compound	symmetry	functional	magnetic moment [μB/formula unit]
BaU2O6	P4/mmm	r2SCAN+U	0.00